r2SCAN gives LaPt2GeSb (space group P2_1/m, monoclinic) an E above hull of 0.0 meV atom⁻¹, a cohesive energy (E_coh) of 5.38 eV per atom, a total density of states (TDOS) at EF of 0.38 per eV per atom, a bare Sommerfeld coefficient of 4.40 mJ/(mol K²), a ρ of 11.37 g/cm3 and a spin-orbit-corrected formation energy per atom of -1.014 eV per atom.

PBEsol+DMFT gives NbPt2 (space group Fd-3m) a Sommerfeld parameter γ of 10.323 mJ/(mol K²).

r2SCAN gives Ca4Cu5Si3 (space group Cm, monoclinic) an E above hull of 24 meV atom⁻¹, a cohesive energy (E_coh) of 3.83 eV per atom, a total density of states (TDOS) at EF of 0.29 per eV per atom, a bare Sommerfeld coefficient of 8.0 mJ/(mol K²) and a ρ of 4.26 g/cm3.

r2SCAN gives Sc2CoIn (space group P4/mmm, tetragonal) an E above hull of 0.0 meV atom⁻¹, a cohesive energy (E_coh) of 4.26 eV per atom, a total density of states (TDOS) at EF of 0.44 per eV per atom, a bare Sommerfeld coefficient of 4.12 mJ/(mol K²) and a ρ of 5.73 g/cm3.

r2SCAN predicts that Mg14ZnSi (space group Amm2, orthorhombic) has an E above hull of 87 meV atom⁻¹, a cohesive energy (E_coh) of 1.85 eV per atom, a total density of states (TDOS) at EF of 0.40 per eV per atom, a bare Sommerfeld coefficient of 15.2 mJ/(mol K²) and a ρ of 2.12 g/cm3.

r2SCAN predicts that YTa7O19 (space group P-6c2, hexagonal) has a heat capacity at constant volume (50 K) of 81 J/(mol K), a heat capacity at constant volume (100 K) of 211 J/(mol K), a heat capacity at constant volume (200 K) of 400 J/(mol K), a heat capacity at constant volume (298 K) of 502 J/(mol K), a heat capacity at constant volume (600 K) of 616 J/(mol K) and a heat capacity at constant volume (1000 K) of 651 J/(mol K).

r2SCAN gives Hf3Ti3Sn (space group P6_3/m, hexagonal) an E above hull of 75 meV atom⁻¹, a cohesive energy (E_coh) of 5.32 eV per atom, a total density of states (TDOS) at EF of 0.79 per eV per atom, a bare Sommerfeld coefficient of 13.09 mJ/(mol K²), a ρ of 9.48 g/cm3 and a spin-orbit-corrected formation energy per atom of -0.123 eV per atom.

PBEsol+DMFT gives C54 TiGe2 (ε_biax = +0.5% in the (001) plane) a Sommerfeld parameter γ of 2.817 mJ/(mol K²).

r2SCAN predicts that YCuZn4 (space group Pmma, orthorhombic) has an E above hull of 65 meV atom⁻¹, a cohesive energy (E_coh) of 2.60 eV per atom, a total density of states (TDOS) at EF of 0.40 per eV per atom, a bare Sommerfeld coefficient of 5.64 mJ/(mol K²) and a ρ of 6.96 g/cm3.

r2SCAN predicts that Ni2RhZn (space group I4/mmm, tetragonal) has an E above hull of 85 meV atom⁻¹, a cohesive energy (E_coh) of 4.19 eV per atom, a total density of states (TDOS) at EF of 0.60 per eV per atom, a bare Sommerfeld coefficient of 5.68 mJ/(mol K²) and a ρ of 9.89 g/cm3.

PBEsol+DMFT gives Sr3Ti2O6 (space group I4/mmm, tetragonal) a Sommerfeld parameter γ of 13.00 mJ/(mol K²).

r2SCAN predicts that TiNb2Ir3 (space group Cmmm) has a cohesive energy (E_coh) of 7.18 eV per atom, a total density of states (TDOS) at EF of 0.83 per eV per atom, a bare Sommerfeld coefficient of 11.76 mJ/(mol K²), a ρ of 14.4 g/cm3 and a spin-orbit-corrected formation energy per atom of -0.684 eV per atom.

r2SCAN predicts that ZrRuAl2 (space group P4/mmm, tetragonal) has an E above hull of 100 meV atom⁻¹, a cohesive energy (E_coh) of 5.42 eV per atom, a total density of states (TDOS) at EF of 0.68 per eV per atom, a bare Sommerfeld coefficient of 6.44 mJ/(mol K²) and a ρ of 6.31 g/cm3.

r²SCAN+DMFT at 600 K with a fixed double counting predicts that Ta2Cr3B4 (space group C2/m, monoclinic) (double counting: fixed, bands: r2scan, kelvin: 600) has a magnetic-ion PDOS normalized to the total DOS at the poorer DMFT gap edge (0 when the gap is absent or determined by a wide band) of 0.00 % and an electronic heat capacity coefficient by DMFT of 16.74 mJ/(mol K²).

r2SCAN gives Sc5Mg2Hf (space group I4/mmm, tetragonal) an E above hull of 22 meV atom⁻¹, a cohesive energy (E_coh) of 3.74 eV per atom, a total density of states (TDOS) at EF of 0.84 per eV per atom, a bare Sommerfeld coefficient of 15.84 mJ/(mol K²), a ρ of 3.94 g/cm3 and a spin-orbit-corrected formation energy per atom of -0.001 eV per atom.

r2SCAN gives V5Ga3 (space group I-4m2) an E above hull of 60 meV atom⁻¹, a cohesive energy (E_coh) of 4.21 eV per atom, a total density of states (TDOS) at EF of 0.48 per eV per atom, a bare Sommerfeld coefficient of 9.12 mJ/(mol K²) and a ρ of 7.07 g/cm3.